First-principles data

CsCl-type caesium auride, p-type carriers by HSE06+SOC => Seebeck coefficient at 600 K (doping 1e+18 per cm³) 364 μV/K, Seebeck coefficient at 600 K (doping 1e+19 per cm³) 180 μV/K, Seebeck coefficient at 600 K (doping 1e+20 per cm³) 60 μV/K
monoclinic Bi2Se3 (dibismuth triselenide) [P21/m], p-type carriers by r²SCAN+SOC (remark: The undoped crystal's own electrons and holes change the coefficient by 10 μV/K or more up to 10¹⁹ per cm³ at 600 K and up to 10²⁰ at 900 K, and the second set's often at heavier doping and lower temperature too. Those values, of which some even have their sign reversed, hang on the gap, and on giving electrons and holes the same relaxation time. r2SCAN usually makes a gap too narrow. HSE06 gives these bands a gap of 0.62 eV) => Seebeck coefficient at 600 K (doping 1e+18 per cm³) 77 μV/K, Seebeck coefficient at 600 K (doping 1e+19 per cm³) 466 μV/K, Seebeck coefficient at 600 K (doping 1e+20 per cm³) 289 μV/K, Seebeck coefficient at 600 K (doping 1e+21 per cm³) 106 μV/K
half-Heusler RhScTe, negative charge carriers (e⁻) by HSE06+SOC => Seebeck coefficient at 600 K (doping 1e+18 per cm³) -652 μV/K, Seebeck coefficient at 600 K (doping 1e+19 per cm³) -455 μV/K, Seebeck coefficient at 600 K (doping 1e+20 per cm³) -260 μV/K, Seebeck coefficient at 600 K (doping 1e+21 per cm³) -97 μV/K
MgCdGe2P4 [I-4], electrons by r²SCAN+SOC => Seebeck coefficient at 600 K (doping 1e+18 per cm³) -652 μV/K, Seebeck coefficient at 600 K (doping 1e+19 per cm³) -455 μV/K, Seebeck coefficient at 600 K (doping 1e+20 per cm³) -264 μV/K, Seebeck coefficient at 600 K (doping 1e+21 per cm³) -112 μV/K
trigonal Cu2LiP2Y [P-3m1], negative charge carriers (e⁻) by r²SCAN+SOC (remark: The undoped crystal's own electrons and holes change the coefficient by 10 μV/K or more up to 10²⁰ per cm³ at 300 K, up to 10²¹ at 600 K and up to 10²¹ at 900 K, and the second set's often at heavier doping and lower temperature too. Those values hang on the overlap, and on giving electrons and holes the same relaxation time. r2SCAN can close a real gap. HSE06 gives these bands no gap) => Seebeck coefficient at 600 K (doping 1e+18 per cm³) -13 μV/K, Seebeck coefficient at 600 K (doping 1e+19 per cm³) -13 μV/K, Seebeck coefficient at 600 K (doping 1e+20 per cm³) -15 μV/K, Seebeck coefficient at 600 K (doping 1e+21 per cm³) -24 μV/K
monoclinic Cu2S3Sr2 [C2/m], p-type carriers by r²SCAN+SOC (remark: The undoped crystal's own electrons and holes change the coefficient by 10 μV/K or more up to 10¹⁸ per cm³ at 900 K, and the second set's often at heavier doping and lower temperature too. Those values hang on the gap, and on giving electrons and holes the same relaxation time. r2SCAN usually makes a gap too narrow. HSE06 gives these bands a gap of 1.84 eV) => Seebeck coefficient at 600 K (doping 1e+18 per cm³) 712 μV/K, Seebeck coefficient at 600 K (doping 1e+19 per cm³) 514 μV/K, Seebeck coefficient at 600 K (doping 1e+20 per cm³) 320 μV/K, Seebeck coefficient at 600 K (doping 1e+21 per cm³) 143 μV/K
trigonal AlGeTe3 [P-31m], negative charge carriers (e⁻) by r²SCAN+SOC (remark: The undoped crystal's own electrons and holes change the coefficient by 10 μV/K or more up to 10¹⁸ per cm³ at 900 K, and the second set's often at heavier doping and lower temperature too. Those values hang on the gap, and on giving electrons and holes the same relaxation time. r2SCAN usually makes a gap too narrow. HSE06 gives these bands a gap of 1.39 eV) => Seebeck coefficient at 600 K (doping 1e+18 per cm³) -658 μV/K, Seebeck coefficient at 600 K (doping 1e+19 per cm³) -461 μV/K, Seebeck coefficient at 600 K (doping 1e+20 per cm³) -274 μV/K, Seebeck coefficient at 600 K (doping 1e+21 per cm³) -111 μV/K
pyrite-type platinum diphosphide [Pa-3], p-type carriers by r²SCAN+SOC => Seebeck coefficient at 600 K (doping 1e+18 per cm³) 630 μV/K, Seebeck coefficient at 600 K (doping 1e+19 per cm³) 432 μV/K, Seebeck coefficient at 600 K (doping 1e+20 per cm³) 240 μV/K, Seebeck coefficient at 600 K (doping 1e+21 per cm³) 81 μV/K
trigonal DyLi3Sb2 [P-3m1], negative charge carriers (e⁻) by HSE06 => Seebeck coefficient at 600 K (doping 1e+18 per cm³) -21 μV/K, Seebeck coefficient at 600 K (doping 1e+19 per cm³) -132 μV/K, Seebeck coefficient at 600 K (doping 1e+20 per cm³) -183 μV/K, Seebeck coefficient at 600 K (doping 1e+21 per cm³) -75 μV/K
tetragonal O4PtTi [I41md], negative charge carriers (e⁻) by r²SCAN+SOC (remark: The undoped crystal's own electrons and holes change the coefficient by 10 μV/K or more up to 10¹⁸ per cm³ at 900 K, and the second set's often at heavier doping and lower temperature too. Those values hang on the gap, and on giving electrons and holes the same relaxation time. r2SCAN usually makes a gap too narrow. HSE06 gives these bands a gap of 2.34 eV) => Seebeck coefficient at 600 K (doping 1e+18 per cm³) -655 μV/K, Seebeck coefficient at 600 K (doping 1e+19 per cm³) -458 μV/K, Seebeck coefficient at 600 K (doping 1e+20 per cm³) -264 μV/K, Seebeck coefficient at 600 K (doping 1e+21 per cm³) -106 μV/K
tetragonal AsBeLi [P4/nmm], p-type carriers by HSE06+SOC => Seebeck coefficient at 600 K (doping 1e+18 per cm³) 608 μV/K, Seebeck coefficient at 600 K (doping 1e+19 per cm³) 411 μV/K, Seebeck coefficient at 600 K (doping 1e+20 per cm³) 222 μV/K, Seebeck coefficient at 600 K (doping 1e+21 per cm³) 72 μV/K
rhombohedral Ba3S8V2 [R-3m], negative charge carriers (e⁻) by HSE06+SOC => Seebeck coefficient at 600 K (doping 1e+18 per cm³) -738 μV/K, Seebeck coefficient at 600 K (doping 1e+19 per cm³) -539 μV/K, Seebeck coefficient at 600 K (doping 1e+20 per cm³) -341 μV/K, Seebeck coefficient at 600 K (doping 1e+21 per cm³) -141 μV/K
magnesite (magnesium carbonate) [R-3c], negative charge carriers (e⁻) by HSE06+SOC => Seebeck coefficient at 600 K (doping 1e+18 per cm³) -658 μV/K, Seebeck coefficient at 600 K (doping 1e+19 per cm³) -460 μV/K, Seebeck coefficient at 600 K (doping 1e+20 per cm³) -266 μV/K, Seebeck coefficient at 600 K (doping 1e+21 per cm³) -102 μV/K
tetragonal AlInSb2 [P-4m2], p-type carriers by r²SCAN+SOC (remark: The undoped crystal's own electrons and holes change the coefficient by 10 μV/K or more up to 10¹⁸ per cm³ at 900 K, and the second set's often at heavier doping and lower temperature too. Those values hang on the gap, and on giving electrons and holes the same relaxation time. r2SCAN usually makes a gap too narrow. HSE06 gives these bands a gap of 1.02 eV) => Seebeck coefficient at 600 K (doping 1e+18 per cm³) 497 μV/K, Seebeck coefficient at 600 K (doping 1e+19 per cm³) 310 μV/K, Seebeck coefficient at 600 K (doping 1e+20 per cm³) 153 μV/K, Seebeck coefficient at 600 K (doping 1e+21 per cm³) 55 μV/K
orthorhombic ZnInGaO4 (IGZO) [Cmcm], negative charge carriers (e⁻) by HSE06+SOC => Seebeck coefficient at 600 K (doping 1e+18 per cm³) -402 μV/K, Seebeck coefficient at 600 K (doping 1e+19 per cm³) -212 μV/K, Seebeck coefficient at 600 K (doping 1e+20 per cm³) -69 μV/K
rhombohedral AgTaF6 (silver hexafluorotantalate) [R-3], negative charge carriers (e⁻) by HSE06+SOC (remark: The electrons are so heavy that they may hop rather than move in bands, which the calculation assumes) => Seebeck coefficient at 600 K (doping 1e+18 per cm³) -822 μV/K, Seebeck coefficient at 600 K (doping 1e+19 per cm³) -623 μV/K, Seebeck coefficient at 600 K (doping 1e+20 per cm³) -425 μV/K, Seebeck coefficient at 600 K (doping 1e+21 per cm³) -226 μV/K
wolframite indium orthotantalate [P2/c], p-type carriers by HSE06+SOC => Seebeck coefficient at 600 K (doping 1e+18 per cm³) 824 μV/K, Seebeck coefficient at 600 K (doping 1e+19 per cm³) 625 μV/K, Seebeck coefficient at 600 K (doping 1e+20 per cm³) 428 μV/K, Seebeck coefficient at 600 K (doping 1e+21 per cm³) 241 μV/K
tetragonal Al2SiTe [I-42d], p-type carriers by r²SCAN+SOC (remark: The undoped crystal's own electrons and holes change the coefficient by 10 μV/K or more up to 10¹⁸ per cm³ at 900 K, and the second set's often at heavier doping and lower temperature too. Those values hang on the gap, and on giving electrons and holes the same relaxation time. r2SCAN usually makes a gap too narrow. HSE06 gives these bands a gap of 1.45 eV) => Seebeck coefficient at 600 K (doping 1e+18 per cm³) 602 μV/K, Seebeck coefficient at 600 K (doping 1e+19 per cm³) 407 μV/K, Seebeck coefficient at 600 K (doping 1e+20 per cm³) 229 μV/K, Seebeck coefficient at 600 K (doping 1e+21 per cm³) 95 μV/K
cubic Ba2H6Os [Fm-3m], negative charge carriers (e⁻) by r²SCAN+SOC => Seebeck coefficient at 600 K (doping 1e+18 per cm³) -759 μV/K, Seebeck coefficient at 600 K (doping 1e+19 per cm³) -560 μV/K, Seebeck coefficient at 600 K (doping 1e+20 per cm³) -362 μV/K, Seebeck coefficient at 600 K (doping 1e+21 per cm³) -160 μV/K
Cd3O2S [Cc], holes by HSE06+SOC => Seebeck coefficient at 600 K (doping 1e+18 per cm³) 677 μV/K, Seebeck coefficient at 600 K (doping 1e+19 per cm³) 479 μV/K, Seebeck coefficient at 600 K (doping 1e+20 per cm³) 289 μV/K, Seebeck coefficient at 600 K (doping 1e+21 per cm³) 139 μV/K
monoclinic In2O7Ti2 [C2/m], negative charge carriers (e⁻) by HSE06+SOC => Seebeck coefficient at 600 K (doping 1e+18 per cm³) -658 μV/K, Seebeck coefficient at 600 K (doping 1e+19 per cm³) -462 μV/K, Seebeck coefficient at 600 K (doping 1e+20 per cm³) -278 μV/K, Seebeck coefficient at 600 K (doping 1e+21 per cm³) -135 μV/K
LaSbF8 [P21/m], electrons by r²SCAN+SOC => Seebeck coefficient at 600 K (doping 1e+18 per cm³) -589 μV/K, Seebeck coefficient at 600 K (doping 1e+19 per cm³) -391 μV/K, Seebeck coefficient at 600 K (doping 1e+20 per cm³) -202 μV/K, Seebeck coefficient at 600 K (doping 1e+21 per cm³) -59 μV/K
SnSiP3 [Pnma], electrons by HSE06+SOC => Seebeck coefficient at 600 K (doping 1e+18 per cm³) 0 μV/K, Seebeck coefficient at 600 K (doping 1e+19 per cm³) 0 μV/K, Seebeck coefficient at 600 K (doping 1e+20 per cm³) 0 μV/K, Seebeck coefficient at 600 K (doping 1e+21 per cm³) 2 μV/K
Cu2SiTe2Se [Cmc21], holes by HSE06+SOC => Seebeck coefficient at 600 K (doping 1e+18 per cm³) 647 μV/K, Seebeck coefficient at 600 K (doping 1e+19 per cm³) 450 μV/K, Seebeck coefficient at 600 K (doping 1e+20 per cm³) 258 μV/K, Seebeck coefficient at 600 K (doping 1e+21 per cm³) 90 μV/K
rhombohedral Bi2HfMgO6 [R3], negative charge carriers (e⁻) by HSE06+SOC => Seebeck coefficient at 600 K (doping 1e+18 per cm³) -640 μV/K, Seebeck coefficient at 600 K (doping 1e+19 per cm³) -442 μV/K, Seebeck coefficient at 600 K (doping 1e+20 per cm³) -249 μV/K, Seebeck coefficient at 600 K (doping 1e+21 per cm³) -86 μV/K
tetragonal Au2MgO4 [I41/a], negative charge carriers (e⁻) by HSE06+SOC => Seebeck coefficient at 600 K (doping 1e+18 per cm³) -755 μV/K, Seebeck coefficient at 600 K (doping 1e+19 per cm³) -556 μV/K, Seebeck coefficient at 600 K (doping 1e+20 per cm³) -360 μV/K, Seebeck coefficient at 600 K (doping 1e+21 per cm³) -173 μV/K
LaTa3O9 [C2/m], holes by r²SCAN+SOC => Seebeck coefficient at 600 K (doping 1e+18 per cm³) 768 μV/K, Seebeck coefficient at 600 K (doping 1e+19 per cm³) 569 μV/K, Seebeck coefficient at 600 K (doping 1e+20 per cm³) 371 μV/K, Seebeck coefficient at 600 K (doping 1e+21 per cm³) 173 μV/K
orthorhombic B6Rh8Sr3 [Fmmm], p-type carriers by r²SCAN+SOC (remark: The undoped crystal's own electrons and holes change the coefficient by 10 μV/K or more up to 10²¹ per cm³ at 300 K, up to 10²¹ at 600 K and up to 10²¹ at 900 K, and the second set's often at heavier doping and lower temperature too. Those values, of which some even have their sign reversed, hang on the overlap, and on giving electrons and holes the same relaxation time. r2SCAN can close a real gap. HSE06 gives these bands no gap) => Seebeck coefficient at 600 K (doping 1e+18 per cm³) 2 μV/K, Seebeck coefficient at 600 K (doping 1e+19 per cm³) 2 μV/K, Seebeck coefficient at 600 K (doping 1e+20 per cm³) 2 μV/K, Seebeck coefficient at 600 K (doping 1e+21 per cm³) -3 μV/K
CsCdAuS2 [Cmme], electrons by r²SCAN+SOC => Seebeck coefficient at 600 K (doping 1e+18 per cm³) -566 μV/K, Seebeck coefficient at 600 K (doping 1e+19 per cm³) -369 μV/K, Seebeck coefficient at 600 K (doping 1e+20 per cm³) -184 μV/K, Seebeck coefficient at 600 K (doping 1e+21 per cm³) -54 μV/K
tetragonal LaCuOSe (lanthanum copper oxyselenide) [P4/nmm], p-type carriers by HSE06+SOC => Seebeck coefficient at 600 K (doping 1e+18 per cm³) 609 μV/K, Seebeck coefficient at 600 K (doping 1e+19 per cm³) 413 μV/K, Seebeck coefficient at 600 K (doping 1e+20 per cm³) 230 μV/K, Seebeck coefficient at 600 K (doping 1e+21 per cm³) 91 μV/K
monoclinic S4SeSr5 [C2/m], p-type carriers by HSE06+SOC => Seebeck coefficient at 600 K (doping 1e+18 per cm³) 619 μV/K, Seebeck coefficient at 600 K (doping 1e+19 per cm³) 422 μV/K, Seebeck coefficient at 600 K (doping 1e+20 per cm³) 236 μV/K, Seebeck coefficient at 600 K (doping 1e+21 per cm³) 94 μV/K
MgSc2S4 [Fd-3m], electrons by r²SCAN+SOC => Seebeck coefficient at 600 K (doping 1e+18 per cm³) -602 μV/K, Seebeck coefficient at 600 K (doping 1e+19 per cm³) -407 μV/K, Seebeck coefficient at 600 K (doping 1e+20 per cm³) -231 μV/K, Seebeck coefficient at 600 K (doping 1e+21 per cm³) -96 μV/K